Computed values

compound  symmetry  functional  volume [Å³ per atom]
YHfPt$_2$  P4/mmm, no. 123  rev-vdW-DF2  19.7
Sr2NiSi3  Pmm2  MS-PBEl  22.5